Calculated properties

CaFe2O4-type Rh2NaO4; r2SCAN; opaque-surface solar absorptance α_sol 72 %; VLT (10 nm film) 64 %; spectral extent of optical hyperbolicity 0.00 eV; average interband ε₂ between 800 and 2500 nm 7.7
Sn2Ag2La2Ba (space group R-3m, no. 166); r2SCAN; opaque-surface solar absorptance α_sol 47 %; VLT (10 nm film) 18 %; spectral extent of optical hyperbolicity 0.00 eV; average interband ε₂ between 800 and 2500 nm 16
SnZn2Te4 (space group P-42m, no. 111); r2SCAN+rVV10; opaque-surface solar absorptance α_sol 69 %; VLT (10 nm film) 55 %; spectral extent of optical hyperbolicity 0.00 eV; average interband ε₂ between 800 and 2500 nm 2.1
ZrSc2Te4 (space group C2/m, no. 12); r2SCAN+rVV10; opaque-surface solar absorptance α_sol 63 %; VLT (10 nm film) 46 %; spectral extent of optical hyperbolicity 0.00 eV; average interband ε₂ between 800 and 2500 nm 16
Y3In3TiSe8 (space group R-3m); r2SCAN+rVV10; opaque-surface solar absorptance α_sol 70 %; VLT (10 nm film) 63 %; spectral extent of optical hyperbolicity 0.00 eV; average interband ε₂ between 800 and 2500 nm 5.0
MnLaO3 (space group P63/mmc, no. 194); r2SCAN+U; opaque-surface solar absorptance α_sol 85 %; VLT (10 nm film) 86 %; spectral extent of optical hyperbolicity 0.00 eV; average interband ε₂ between 800 and 2500 nm 2.2
Sn3SeS2 (space group C2/c, no. 15); r2SCAN+rVV10; opaque-surface solar absorptance α_sol 45 %; VLT (10 nm film) 12 %; spectral extent of optical hyperbolicity 0.00 eV; average interband ε₂ between 800 and 2500 nm 18
AuBaSb (space group P63/mmc, no. 194); r2SCAN+rVV10; opaque-surface solar absorptance α_sol 58 %; VLT (10 nm film) 23 %; spectral extent of optical hyperbolicity 0.00 eV; average interband ε₂ between 800 and 2500 nm 8.5
TiPTe (space group Immm, no. 71); r2SCAN; opaque-surface solar absorptance α_sol 51 %; VLT (10 nm film) 24 %; spectral extent of optical hyperbolicity 0.00 eV; average interband ε₂ between 800 and 2500 nm 22
BiLa3PN (space group P21/m, no. 11); r2SCAN+rVV10; opaque-surface solar absorptance α_sol 66 %; VLT (10 nm film) 42 %; spectral extent of optical hyperbolicity 0.00 eV; average interband ε₂ between 800 and 2500 nm 3.8
Ba2SrIn2Sb4 (space group C2/m); r2SCAN+rVV10; opaque-surface solar absorptance α_sol 60 %; VLT (10 nm film) 31 %; spectral extent of optical hyperbolicity 0.00 eV; average interband ε₂ between 800 and 2500 nm 5.8
Ti2PtSe6 (space group C2/m, no. 12); r2SCAN+rVV10; opaque-surface solar absorptance α_sol 60 %; VLT (10 nm film) 40 %; spectral extent of optical hyperbolicity 0.00 eV; average interband ε₂ between 800 and 2500 nm 13